First-principles data

formula; symmetry; system; theory; remark; result
Y3O4Cl; Cmcm; evaluated at temperature T = 300 K; r2SCAN; -; "phonon frequency below which 50% of the heat is carried 98 cm⁻¹; phonon frequency below which 90% of the heat is carried 333 cm⁻¹"
C16H22N2O4S; P1; 2 GPa; HISS; -; "theoretical minimum direct band gap 2.365 eV; orientationally averaged effective hole mass (harmonic average) 0.982 m_e"
LaY2Cu2Al7; R-3m; (0001) surface, ending in LaCu2 over 3 Al and, on the other side, ending in 3 Al over Y; r2SCAN; -; "avg. surface energy γs 1.45 J m⁻²; mean surface stress (fxx + fyy)/2 (tension positive) 1.6 N/m"
Ti4Cd3SrO12; Im-3; -; r2SCAN shifted to the HSE06 gap; -; "long-wavelength refractive index 2.35; optical permittivity ε_opt 5.50; 589 nm refractive index 2.46; Abbe number (νd) 16; photon energy hν at the 1 per micron onset of direct absorption 3.70 eV; theoretical absorption edge offset above Eg 0.10 eV"
ZrHf2CN2; P3m1; uniaxial [11-20] strain of +3%; HSE12s; -; "electronic DOS in a window of about ±0.2 eV centered on the Fermi energy 0.228 states/eV per atom; strain energy Es 14.68 meV per atom; uniaxial stress (tension positive) 12.48 GPa"
ScY2LaSe6; R3; -; r2SCAN+rVV10; -; mass-specific isochoric heat capacity at 298 K 0.287 J/(g K)
CsNaSe; P4/nmm; -; r2SCAN+rVV10 shifted to the HSE06 gap; -; "ordinary refractive index at 589 nm 2.08; index of refraction for c-polarized light (589 nm) 2.09"
Ca2MgS3; P-3m1; -; PBEsol; -; effective mass of electrons 0.43 m_e
AgRhMg3; Cmcm; neutral interstitial carbon atom, 30 atoms per supercell, pure elements as reference; optB88-vdW; doubtful: it includes the strain energy of another functional's geometry; formation energy E_f 1.85 eV
AuBO2; P1; -; r2SCAN; -; V/N 10.6 Å^3/atom
Ta2FeS6; Cm; free holes; r2SCAN + spin-orbit coupling; The undoped crystal's own electrons and holes change the coefficient by 10 μV/K or more up to 10¹⁸ per cm³ at 900 K, and the second set's often at heavier doping and lower temperature too. Those values hang on the gap, and on giving electrons and holes the same relaxation time. r2SCAN usually makes a gap too narrow; "maximum S²σ/τ at 300 K 8.9 ×10¹⁰ W/(m K² s); maximum S²σ/τ at 600 K 19 ×10¹⁰ W/(m K² s); maximum S²σ/τ at 900 K 29 ×10¹⁰ W/(m K² s)"
gallium(III) sulfide; Imm2; magnesium substitutional on gallium; r2SCAN with HSE06 band edges; -; PL band width W(300 K) for electron capture by the 0 state 0.42 eV